Simulation summary

Formula, Space group, Theory, Unit cell volume (Z = 4) [Å³]
Na2CaCuF7, "Imma, #74", DFT (r2SCAN), 583.4